Crystal; Symmetry; Case; Method; Result; lab value
ZrTiTaB6; P-6m2, hexagonal; -; r2SCAN; mean atomic volume 9.3 Å³/atom; -
Ti3P; Cmcm, orthorhombic; -; r2SCAN; calculated energy band gap 0.00 eV; -
Rb2AgVSe4; Fddd; -; PBE; ΔEf -0.88 eV atom⁻¹; -
CaMn2Sb2; P-3m1, trigonal; -; r2SCAN+rVV10; "modulus of elasticity in shear 28 GPa; E 70 GPa"; -
ThIrSb; F-43m, cubic; -; r2SCAN+rVV10; net spin moment 0.00 μB per atom; -
NbCo2Pt; I4/mmm, tetragonal; double counting: fixed, kelvin: 600; PBEsol+DMFT at 600 K with a fixed double counting; magnetic-ion PDOS normalized to the total DOS at the poorer DMFT gap edge (0 when the gap is absent or determined by a wide band) 0.0 %; -
RhTe6Cl3; R-3c, rhombohedral; -; DD-r2SCANH with spin-orbit coupling; calculated energy band gap 1.44 eV; -
MgCd3Te4; P-43m, cubic; -; r2SCAN; "hole eff. mass (directional harmonic avg.) 0.276 m0; mixing energy relative to CdTe and MgTe in the F-43m structure 1.636 meV/atom"; -
cobalt(II,III) oxide; I-4, tetragonal; -; r2SCAN+U+rVV10; "density 4.40 g/cm³; energy relative to competing phases 308 meV/atom"; Co3O4 (Fd-3m): density 6.07 g/cm³ (288 to 298 K)
Li3Co5O8; R-3m; -; r2SCAN; "maximum local magnetic moment 2.48 μB; μ_0M_s 0.00 T"; -
barium carbonate; P4_12_12, tetragonal; -; G0W0 from r2SCAN; calculated Eg,dir − Eg (G0W0, no excitonic effects) 0.02 eV; -
InAlO3; R3c, rhombohedral; -; LDA; electron effective mass 0.31 m0; -